First-principles data

| Formula | Symmetry | Method | Result |
|---|---|---|---|
| tetragonal CaAlSi | P4/nmm, #129 | N12 | volume of the unit cell (Z = 2) 119.4 Å³ |
| orthorhombic Ti$_6$NbBi | Amm2, #38 | vdW-DF2 | unit cell volume 309.9 Å³; number of atoms in the cell 16; volume per atom 19.37 Å³ |
| Sr2FeOsO6 | Fm-3m | r2SCAN+U | unit cell volume (Z = 4) 489.2 Å³; volume per atom 12.23 Å³ |
| BaGeO3 | P63/mmc | DFT (PBEsol) | volume of the conventional unit cell (Z = 2) 139.9 Å³ |
| WSSe | Imm2 | PBE+D3(BJ) | unit cell volume (24 atoms) 449.9 Å³ |
| NaTaSe2 | P63/mmc | r2SCAN meta-GGA | cell volume 161.4 Å³; number of atoms in the cell 8 |
| trigonal Ti$_4$S$_5$Te$_3$ | P3m1, #156 | rVV10 | unit cell volume 275.2 Å³; number of formula units Z 1; volume per atom 22.93 Å³ |
| orthorhombic AgCNS | Pnnm | r2SCAN meta-GGA | unit-cell volume 320.7 Å³; number of atoms in the cell 16 |
| tetragonal Na$_2$InGaTe$_4$ | I$\bar{4}$2m, #121 | HSEsol | cell volume 465.0 Å³; number of atoms in the cell 16 |
| Fe$_2$AlB$_2$ MAB phase | - | DFT (PBEsol) | volume of the unit cell 88.98 Å³; number of atoms in the cell 10; volume per atom 8.898 Å³ |
| trigonal Cd$_3$HgSeTe$_3$ | P3m1, #156 | HSE06 hybrid DFT | volume of the unit cell 269.1 Å³; number of atoms in the cell 8 |
| orthorhombic Li$_2$CdGeSe$_2$Te$_2$ | Ama2, #40 | DFT (PBEsol) | volume of the unit cell 880.1 Å³; number of atoms in the cell 32; volume per atom 27.50 Å³ |